DFT-r2SCAN gives CoPdSn$_4$ (#123) an electric field gradient V$_{zz}$ at Co of -0.65 ×10²¹ V/m², an electric field gradient asymmetry η at the cobalt nucleus of 0.00, an absolute value of eQV_zz/h at the cobalt nucleus of 6.63 MHz, a highest zero-field quadrupole resonance frequency of the Co nuclei of 1.42 MHz, an electric field gradient V$_{zz}$ at Sn of -6.24 ×10²¹ V/m² and an electric field gradient asymmetry η at the tin nucleus of 0.96.
DFT-r2SCAN gives Au7Zn2Ga (C2/c) an electric field gradient V$_{zz}$ at Zn of 1.95 ×10²¹ V/m², an electric field gradient asymmetry η at the zinc nucleus of 0.70, an absolute value of eQV_zz/h at the zinc nucleus of 5.75 MHz, a highest zero-field quadrupole resonance frequency of the Zn nuclei of 1.60 MHz, an electric field gradient V$_{zz}$ at Ga of 3.62 ×10²¹ V/m² and an electric field gradient asymmetry η at the gallium nucleus of 0.77.
DFT-r2SCAN gives Na$_{10}$YbSn$_{12}$ (#217) an electric field gradient V$_{zz}$ at Yb of 0.00 ×10²¹ V/m², an electric field gradient V$_{zz}$ at Sn of -8.87 ×10²¹ V/m² and an electric field gradient asymmetry η at the tin nucleus of 0.67.
DFT-r2SCAN gives yttrium oxysulfide (Y$_2$O$_2$S) (#194) an electric field gradient V$_{zz}$ at Y of 1.07 ×10²¹ V/m², an electric field gradient asymmetry η at the yttrium nucleus of 0.00, an electric field gradient V$_{zz}$ at O of -1.48 ×10²¹ V/m², an electric field gradient asymmetry η at the oxygen nucleus of 0.00, an absolute value of eQV_zz/h at the oxygen nucleus of 0.915 MHz and a highest zero-field quadrupole resonance frequency of the O nuclei of 0.274 MHz.
DFT-r2SCAN predicts that ZrTiW$_4$ (#216) has an electric field gradient V$_{zz}$ at Zr of 0.00 ×10²¹ V/m², an electric field gradient V$_{zz}$ at Ti of 0.00 ×10²¹ V/m², an electric field gradient V$_{zz}$ at W of -13.0 ×10²¹ V/m² and an electric field gradient asymmetry η at the tungsten nucleus of 0.00.
r2SCAN+rVV10 predicts that C9H15BN8 (P-1) has an electric field gradient V$_{zz}$ at B of -1.67 ×10²¹ V/m², an electric field gradient asymmetry η at the boron nucleus of 0.70, an absolute value of eQV_zz/h at the boron nucleus of 1.64 MHz and a highest zero-field quadrupole resonance frequency of the B nuclei of 0.884 MHz.
r2SCAN+rVV10 predicts that Ba$_8$RhAs$_3$Br$_4$ (#166) has an electric field gradient V$_{zz}$ at Rh of -0.139 ×10²¹ V/m², an electric field gradient asymmetry η at the rhodium nucleus of 0.00, an electric field gradient V$_{zz}$ at As of 3.64 ×10²¹ V/m², an electric field gradient asymmetry η at the arsenic nucleus of 0.18, an absolute value of eQV_zz/h at the arsenic nucleus of 27.4 MHz and a highest zero-field quadrupole resonance frequency of the As nuclei of 13.8 MHz.
DFT-r2SCAN gives TbRu2CP (Cmcm) an electric field gradient V$_{zz}$ at P of 0.86 ×10²¹ V/m² and an electric field gradient asymmetry η at the phosphorus nucleus of 0.40.
DFT-r2SCAN predicts that Cr2Pt9Sb (P4/mmm) has an electric field gradient V$_{zz}$ at Sb of 3.62 ×10²¹ V/m² and an electric field gradient asymmetry η at the antimony nucleus of 0.00.
DFT-r2SCAN predicts that Y$_{12}$Co$_5$Al (#71) has an electric field gradient V$_{zz}$ at Al of 0.97 ×10²¹ V/m², an electric field gradient asymmetry η at the aluminum nucleus of 0.82, an absolute value of eQV_zz/h at the aluminum nucleus of 3.45 MHz and a highest zero-field quadrupole resonance frequency of the Al nuclei of 0.939 MHz.
DFT-r2SCAN gives Ag3Zn7Ga (P3m1) an electric field gradient V$_{zz}$ at Ag of 5.82 ×10²¹ V/m², an electric field gradient asymmetry η at the silver nucleus of 0.68, an electric field gradient V$_{zz}$ at Ga of -3.44 ×10²¹ V/m², an electric field gradient asymmetry η at the gallium nucleus of 0.00, an absolute value of eQV_zz/h at the gallium nucleus of 14.2 MHz and a highest zero-field quadrupole resonance frequency of the Ga nuclei of 7.11 MHz.
r2SCAN+rVV10 predicts that Na$_2$MgHfTe$_4$ (#10) has an electric field gradient V$_{zz}$ at Mg of 0.63 ×10²¹ V/m², an electric field gradient asymmetry η at the magnesium nucleus of 0.13, an absolute value of eQV_zz/h at the magnesium nucleus of 3.04 MHz, a highest zero-field quadrupole resonance frequency of the Mg nuclei of 0.910 MHz, an electric field gradient V$_{zz}$ at Hf of -9.04 ×10²¹ V/m² and an electric field gradient asymmetry η at the hafnium nucleus of 0.47.